Calculated properties

At the GGA-PBEsol level, beta-B2O3 (Cmc21) shows a unit cell volume of 149.6 Å³ and a number of formula units Z of 4.
At the PET-OMat-S (machine-learned potential) level, Si2N2O (Cmc21) shows a unit cell volume of 243.2 Å³ and a number of formula units Z of 4.
According to r2SCAN+D3(BJ), trigonal NbW3Se6Te2 (P3m1) has a cell volume V (12 atoms) of 264.6 Å³.
According to PET-OMat-S (machine-learned potential), orthorhombic vanadium niobium tantalum oxide VNb2TaO8 (Cmm2) has a conventional cell volume of 290.7 Å³ and a number of formula units Z of 2.
According to GGA-PBEsol, hexagonal tantalum nitride Ta5N6 (P63/mcm) has a unit cell volume (Z = 2) of 239.1 Å³ and a volume per atom of 10.87 Å³.
At the r2SCAN+rVV10 level, orthorhombic RbKAgSeCl (Cmc21) shows a cell volume V of 610.0 Å³ and a number of atoms in the cell of 20.
According to GGA-PBEsol, orthorhombic Fe-Co-Pd compound FeCoPd (Imm2) has a volume of the unit cell of 73.78 Å³, a number of atoms in the cell of 6 and a volume per atom of 12.30 Å³.
According to r²SCAN, ZrNi12In3 (P4/mmm) has a cell volume V (16 atoms) of 202.9 Å³.
At the HISS level, 2H-elemental silver shows a conventional cell volume of 35.53 Å³ and a number of atoms in the cell of 2.
At the r2SCAN+rVV10 level, triclinic C5H11CuN3O3 (P-1) shows a unit cell volume of 383.2 Å³ and a number of atoms in the cell of 46.
At the LDA level, cubic titanium dichloride (Fm-3m) shows a cell volume V (12 atoms) of 219.8 Å³.
At the r²SCAN level, ZrGeO4 (Cmmm) shows a conventional cell volume (Z = 2) of 133.8 Å³ and a volume per atom of 11.15 Å³.
According to r²SCAN, MgCd3Hf4N8 (C2) has a cell volume V of 484.3 Å³, a number of formula units Z of 2 and a volume per atom of 15.13 Å³.
At the r²SCAN level, VMoRh6 (P-6m2) shows a conventional cell volume of 109.8 Å³ and a number of atoms in the cell of 8.
According to SevenNet-0 (machine-learned potential), Ca4SeSF4 (C2/m) has a conventional cell volume (Z = 2) of 368.2 Å³.
At the r²SCAN level, rhombohedral lithium beryllium aluminum oxide LiBe2AlO4 (R-3m) shows a cell volume V (hexagonal axes) of 179.3 Å³ and a number of formula units Z of 3.